PET-OMat-S (machine-learned potential) predicts that face-centered cubic zirconium has a unit cell volume of 92.75 Å³, a number of atoms in the cell of 4 and a volume per atom of 23.19 Å³.

MACE-MPA-0 (machine-learned potential) gives Li2MgPb in Fm-3m a volume of the conventional unit cell of 323.0 Å³, a number of atoms in the cell of 16 and a volume per atom of 20.19 Å³.

GGA-PBE gives the Ca-Ni-Ga compound Ca₃Ni₄Ga₄ in I-43m a unit-cell volume of 406.1 Å³ and a number of atoms in the cell of 22.

r²SCAN predicts that Ga₅AlCu₂Ni₂Ir₂ in I4mm has a cell volume of 311.4 Å³ and a number of formula units Z of 2.

GGA-PBEsol gives PbSnTe2 in Pmmn a unit cell volume (Z = 2) of 258.3 Å³.

r²SCAN predicts that RbK3Os2O6 in P-3 has a unit-cell volume of 267.1 Å³ and a number of formula units Z of 1.

revTPSS gives the cesium cadmium gold sulfide CsCdAuS₂ in Cmme a cell volume V of 561.0 Å³, a number of atoms in the cell of 20 and a volume per atom of 28.05 Å³.

PET-OMat-S (machine-learned potential) predicts that the Ta-Ru compound Ta₅Ru in P4/mmm has a conventional cell volume (Z = 1) of 104.7 Å³.